DFT results

formula & space group & functional & remark & result & observed \\
\hline
β-Li2SO4 & P21/c & r²SCAN & - & E_above_hull 0.0 meV atom⁻¹; cohesive energy (E$_{coh}$) 4.54 eV atom⁻¹; crystal density 2.24 g/cm³ & density = 2.21 g/cm³ (monoclinic, 298 K) \\
Tl$_2$La$_2$PaS$_6$ & C2/m, #12 & r²SCAN+rVV10 & - & E_above_hull 86 meV atom⁻¹; cohesive energy (E$_{coh}$) 5.25 eV atom⁻¹; crystal density 5.49 g/cm³; DFT+SOC formation energy -1.719 eV atom⁻¹ & - \\
Na$_2$MgO$_2$ & P2$_1$/c, #14 & r²SCAN & - & E_above_hull 29 meV atom⁻¹; cohesive energy (E$_{coh}$) 3.88 eV atom⁻¹; crystal density 2.59 g/cm³ & - \\
C$_{13}$H$_{11}$BF$_2$N$_2$O & P$\bar{1}$, #2 & r²SCAN+rVV10 & - & E_above_hull 226 meV atom⁻¹; cohesive energy (E$_{coh}$) 5.24 eV atom⁻¹; crystal density 1.52 g/cm³ & - \\
AsSeBr & P2$_1$/m, #11 & r²SCAN+rVV10 & - & E_above_hull 11 meV atom⁻¹; cohesive energy (E$_{coh}$) 2.71 eV atom⁻¹; crystal density 4.87 g/cm³ & - \\
CuF2 & P42/mnm & r²SCAN+U & - & E_above_hull 11 meV atom⁻¹; crystal density 5.03 g/cm³ & CuF2 (P21/c): density = 4.85 g/cm³ \\
DyHfF$_7$ & P2$_1$, #4 & r²SCAN & 4f levels left out & E_above_hull 15 meV atom⁻¹; crystal density 5.73 g/cm³; DFT+SOC formation energy -4.254 eV atom⁻¹ & - \\
Cs$_2$HBr & R3m, #160 & r²SCAN+rVV10 & - & E_above_hull 51 meV atom⁻¹; cohesive energy (E$_{coh}$) 2.47 eV atom⁻¹; crystal density 3.75 g/cm³ & - \\
PbMnInCl$_5$ & C2/c, #15 & r²SCAN+U+rVV10 & - & E_above_hull 95 meV atom⁻¹; crystal density 3.74 g/cm³; DFT+SOC formation energy -1.243 eV atom⁻¹ & - \\
SrNbO$_2$N & I4/mcm, #140 & r²SCAN & - & E_above_hull 59 meV atom⁻¹; cohesive energy (E$_{coh}$) 6.23 eV atom⁻¹; crystal density 5.79 g/cm³ & - \\
K2Mn(OH)6 & R-3 & r²SCAN+U & - & E_above_hull 0.0 meV atom⁻¹; crystal density 2.71 g/cm³ & - \\
CaLaCuTeS2 & Cmcm & r²SCAN+rVV10 & - & E_above_hull 125 meV atom⁻¹; cohesive energy (E$_{coh}$) 4.92 eV atom⁻¹; crystal density 4.60 g/cm³; DFT+SOC formation energy -1.711 eV atom⁻¹ & - \\
nickelbischofite (NiCl$_2$·6H$_2$O) & - & r²SCAN+U+rVV10 & - & E_above_hull 0.0 meV atom⁻¹; crystal density 2.07 g/cm³ & density = 1.92 g/cm³ (X-ray density) \\
K$_5$Na$_3$Br$_8$ & R$\bar{3}$m, #166 & r²SCAN+rVV10 & - & E_above_hull 18 meV atom⁻¹; cohesive energy (E$_{coh}$) 3.14 eV atom⁻¹; crystal density 2.99 g/cm³ & - \\
Rb2IF7 & C2/c & r²SCAN & - & E_above_hull 5 meV atom⁻¹; cohesive energy (E$_{coh}$) 3.13 eV atom⁻¹; crystal density 4.21 g/cm³; DFT+SOC formation energy -2.235 eV atom⁻¹ & - \\
Ba$_2$TiS$_4$ & I4/mmm, #139 & r²SCAN+rVV10 & - & E_above_hull 18 meV atom⁻¹; cohesive energy (E$_{coh}$) 5.22 eV atom⁻¹; crystal density 4.24 g/cm³ & - \\
Ca$_4$Ti$_3$O$_{10}$ & I4/mmm, #139 & r²SCAN & - & E_above_hull 51 meV atom⁻¹; cohesive energy (E$_{coh}$) 6.36 eV atom⁻¹; crystal density 3.83 g/cm³ & - \\
BiCdO$_2$F & P2$_1$/m, #11 & r²SCAN+rVV10 & - & E_above_hull 46 meV atom⁻¹; cohesive energy (E$_{coh}$) 3.78 eV atom⁻¹; crystal density 7.80 g/cm³; DFT+SOC formation energy -1.606 eV atom⁻¹ & - \\
NaGaCr$_2$O$_8$ & C2/m, #12 & r²SCAN & - & E_above_hull 0.0 meV atom⁻¹; cohesive energy (E$_{coh}$) 4.73 eV atom⁻¹; crystal density 3.43 g/cm³ & - \\
CdFe(SO$_4$)$_2$ & C2/m, #12 & r²SCAN+U & - & E_above_hull 0.0 meV atom⁻¹; crystal density 4.04 g/cm³ & - \\
C$_{12}$H$_{14}$O$_2$ & P$\bar{1}$, #2 & r²SCAN+rVV10 & - & E_above_hull 198 meV atom⁻¹; cohesive energy (E$_{coh}$) 4.82 eV atom⁻¹; crystal density 1.41 g/cm³ & - \\
Mg$_2$B$_{25}$ & P$\bar{4}$n2, #118 & r²SCAN & - & E_above_hull 0.0 meV atom⁻¹; cohesive energy (E$_{coh}$) 5.96 eV atom⁻¹; crystal density 2.55 g/cm³ & - \\
CsLiIn$_2$Br$_8$ & R32, #155 & r²SCAN+rVV10 & - & E_above_hull 62 meV atom⁻¹; cohesive energy (E$_{coh}$) 2.90 eV atom⁻¹; crystal density 4.15 g/cm³ & - \\
LaNb$_3$O$_9$ & C2/m, #12 & r²SCAN & - & E_above_hull 26 meV atom⁻¹; cohesive energy (E$_{coh}$) 6.87 eV atom⁻¹; crystal density 5.07 g/cm³ & - \\
K$_3$VMo$_3$O$_{13}$·2H$_2$O & C2/m, #12 & r²SCAN & - & E_above_hull 8 meV atom⁻¹; cohesive energy (E$_{coh}$) 4.93 eV atom⁻¹; crystal density 3.41 g/cm³ & - \\
VHO & F$\bar{4}$3m, #216 & r²SCAN & - & E_above_hull 57 meV atom⁻¹; cohesive energy (E$_{coh}$) 4.79 eV atom⁻¹; crystal density 4.57 g/cm³ & - \\
C$_2$H$_8$N$_{10}$ & P2$_1$/c, #14 & r²SCAN+rVV10 & - & E_above_hull 122 meV atom⁻¹; cohesive energy (E$_{coh}$) 4.20 eV atom⁻¹; crystal density 1.60 g/cm³ & - \\
CaBi2NiO6 & P21/c & r²SCAN+U & - & E_above_hull 106 meV atom⁻¹; crystal density 7.83 g/cm³; DFT+SOC formation energy -1.470 eV atom⁻¹ & - \\
RbCdSnBr6 & P-31c & r²SCAN+rVV10 & - & E_above_hull 100 meV atom⁻¹; cohesive energy (E$_{coh}$) 2.70 eV atom⁻¹; crystal density 4.06 g/cm³; DFT+SOC formation energy -1.082 eV atom⁻¹ & - \\
Nd$_6$WO$_{12}$ & R$\bar{3}$, #148 & r²SCAN & 4f levels left out & E_above_hull 0.0 meV atom⁻¹; crystal density 7.14 g/cm³; DFT+SOC formation energy -3.427 eV atom⁻¹ & Nd6WO12 (phase not stated): formation enthalpy = -6466 kJ/mol \\
KCd$_5$Cl$_{11}$ & C2/m, #12 & r²SCAN+rVV10 & - & E_above_hull 74 meV atom⁻¹; cohesive energy (E$_{coh}$) 2.76 eV atom⁻¹; crystal density 3.69 g/cm³ & - \\
DyTmO$_2$(OH)$_2$ & Pm, #6 & r²SCAN & 4f levels left out & E_above_hull 1 meV atom⁻¹; crystal density 7.73 g/cm³ & - \\